When a cobalt substitutional on iron (CoFe) in Fe2 K3 Na1 O8 (space group P-3m1) (substituted fraction x = 1/6) is calculated with r²SCAN, the lattice parameter a is 5.779 angstrom, the unit cell dimension c is 7.484 angstrom and the volume change per atom is 0.294 %.

When TaNi6Cu5 (space group P2/m) is calculated with r²SCAN, the Drude plasma frequency is 3.64 eV, the rms Fermi velocity ⟨v_F²⟩^(1/2) is 3.76 ×10⁵ m/s, the ρ0 × λ is 15.6 ×10⁻¹⁶ Ω m², the minimum plasma frequency is 2.91 eV, the maximum plasma energy ħω_p is 4.73 eV and the resistivity–mean free path product along the best axis is 9.61 ×10⁻¹⁶ Ω m².

When wolframite InTaO₄ is calculated with r²SCAN, the density ρ is 8.23 g/cm^3, the energy above the lowest-energy combination of other phases is -58 meV per atom and the E_coh per atom is 6.25 eV/atom.

We ran r2SCAN+rVV10 on an Ag(111)/SrO-ended SrTiO₃(001) stack and found that its interfacial separation is 2.68 angstrom.

When the (101) facet of Au4 Pt1 Y5 (space group P4/mmm) (13.9 Å thick film) is calculated with HSE12s, the calculated band-gap energy is 0.00 eV.

We ran r2SCAN+rVV10 on CaAcInBr6 (space group P-31c) and found that its ΔHf is -1.90 eV/atom.

When Cr4 O2 S1 Se1 (space group Pm) is calculated with r²SCAN, the EFG tensor eigenvalue Vzz for Se is -5.95 ×10²¹ V/m², the ηQ(Se) is 0.59, the EFG tensor eigenvalue Vzz for S is -1.92 ×10²¹ V/m², the ηQ(S) is 0.45, the size of the S NMR quadrupolar coupling CQ is 3.22 MHz and the highest NQR transition frequency for S is 1.66 MHz.

When a complex of a carbon substitutional on aluminum and an aluminum monovacancy (CAl–VAl) in sapphire (Al₂O₃) is calculated with HSE06, the net spin moment at charge -1 is 1 μ_B and the net spin moment at charge -2 is 0 μ_B.

We ran r²SCAN on CeMgGa (space group P-62m) and found that its highest spin moment in any atom-centred sphere is 1.04 μ_B.

We ran r2SCAN with HSE06 band edges on a chlorine substitutional on oxygen (ClO) in beta-B₂O₃ (space group Cmc2₁) (4a site at (0, 0.25, 0.93)) (remark: further charges may be stable) and found that its charge-state transition level (+/-) referenced to the VBM is 6.16 eV and its charge-state transition level (+/-) under the CBM is 4.48 eV.

We ran r2SCAN+U on Cr1 Ge2 Li1 O6 (space group C2/c) and found that its calculated band-gap energy is 3.06 eV.

We ran r2SCAN+rVV10 on the P4/mmm FePt(101)/P-3m1 CaCd₂Sb₂(0001) interface and found that its shortest nearest-neighbour distance across the interface is 2.72 angstrom and its interface dipole potential step ΔV is 1.13 eV.

We ran r2SCAN with HSE06 band edges on a fluorine substitutional on sulfur (FS) in P2 S6 Zr1 (space group P4₂/m) (4j site at (0.18, 0.84, 0), most favorable growth conditions for the defect) and found that its formation energy with the Fermi level at midgap is 1.31 eV.

When C₁₁H₁₇ClPd (space group P-1) is calculated with HSE06, the calculated band-gap energy is 4.24 eV.

We ran r2SCAN+rVV10 on Cl6 Ge1 K1 Sc1 (space group P-31c) and found that its EFG tensor eigenvalue Vzz for Cl is -6.26 ×10²¹ V/m², its ηQ(Cl) is 0.53, its size of the Cl NMR quadrupolar coupling CQ is 12.4 MHz and its highest NQR transition frequency for Cl is 6.47 MHz.

When Co1 Sn1 Zn1 (space group Cmcm) is calculated with r²SCAN, the electronic density of states N(EF) with SO coupling is 0.22 per eV per atom.

We ran PET-MAD-S 1.6 (machine-learned potential) on C2 Ge1 Pb5 (space group R3m) and found that its lowest zone-center optical phonon frequency (negative if imaginary) is 12.31 1/cm.

We ran r2SCAN + spin-orbit coupling on hole carriers in Cd1 Na2 S4 Sn1 (space group I-4) and found that its S (300 K, doping 1e+18 cm⁻³) is 491 μV K⁻¹, its S (300 K, doping 1e+19 cm⁻³) is 298 μV K⁻¹, its S (300 K, doping 1e+20 cm⁻³) is 138 μV K⁻¹ and its S (300 K, doping 1e+21 cm⁻³) is 78 μV K⁻¹.

We ran HSE06 on spinel Ge₃N₄ and found that its calculated minimum vertical gap between the valence and conduction bands is 3.49 eV and its calculated band-gap energy (incl. SOC) is 3.42 eV.

We ran r²SCAN on MgRhGa2 (space group P21/c) and found that its ε2 at 3 eV excluding the intraband (Drude) term is 16 and its ε2 at 5 eV excluding the intraband (Drude) term is 9.8.

When Mn2 Pt5 Sn1 (space group Pbam) is calculated with r²SCAN, the calculated band-gap energy is 0.00 eV.

When Sb4 Sc2 V3 (space group Cm) is calculated with r2SCAN+rVV10, the max. atomic moment is 2.16 μ_B, the volume magnetization μ0M is 0.01 T and the Fermi-level spin polarization magnitude is 5 %.

We ran PBEsol on LuGa2Al2 (space group I4/mmm) and found that its density of electronic states g(E) within roughly 0.2 eV on either side of the Fermi level is 0.375 states/eV per atom, its elastic stiffness constant C11 is 91.85 GPa, its elastic stiffness constant C12 is 94.37 GPa, its elastic stiffness constant C13 is 60.78 GPa, its elastic stiffness constant C33 is 123.2 GPa and its elastic stiffness constant C44 is 0.79 GPa.

We ran HSE06 with spin-orbit coupling on Bi2 Pb1 Se2 Te2 (space group R-3m) and found that its bandgap calculated using HSE06 with SOC is 0.13 eV and its signed inversion gap at the HSE06 level (positive if normal, negative if inverted) is -0.13 eV.